First-principles data

compound	symmetry	method	remark	result	measured
As4S5	P21/m	the RPA on formation and cohesion (on r2SCAN's orbitals)	-	energy of formation from the elements within the RPA -0.18 eV/atom	-
hexagonal V3Nb2Si	P6_3/mmc	the RPA on formation and cohesion (on r2SCAN's orbitals)	-	energy of formation from the elements within the RPA -0.32 eV/atom	-
cubic dititanium carbide	Fd-3m	the RPA on formation and cohesion (on r2SCAN's orbitals)	from hcp Ti	energy of formation from the elements within the RPA -0.69 eV/atom	-
rhombohedral indium(III) fluoride	R-3c	the RPA on formation and cohesion (on r2SCAN's orbitals)	from fcc In	energy of formation from the elements within the RPA -2.69 eV/atom	formation enthalpy -1189.9 kJ/mol (298 K)
monoclinic Pt2LaCa2	P2_1/m	the RPA on formation and cohesion (on r2SCAN's orbitals)	-	energy of formation from the elements within the RPA -0.842 eV/atom	-
FeAlO3	R3c	the RPA on formation and cohesion (on r2SCAN's orbitals)	-	energy of formation from the elements within the RPA -2.51 eV/atom; E_coh (RPA) 5.48 eV/atom	-
monoclinic Sc2OS2	C2/m	the RPA on formation and cohesion (on r2SCAN's orbitals)	-	energy of formation from the elements within the RPA -2.69 eV/atom; E_coh (RPA) 5.85 eV/atom	-
TaRu	P2/m	the RPA on formation and cohesion (on r2SCAN's orbitals)	-	energy of formation from the elements within the RPA -0.38 eV/atom; E_coh (RPA) 7.71 eV/atom	-
La2PdAs2	P63/mmc	the RPA on formation and cohesion (on r2SCAN's orbitals)	from grey As	energy of formation from the elements within the RPA -1.46 eV/atom	-
SrZrNSF	Pmmn	the RPA on formation and cohesion (on r2SCAN's orbitals)	from hcp Zr	energy of formation from the elements within the RPA -2.65 eV/atom	-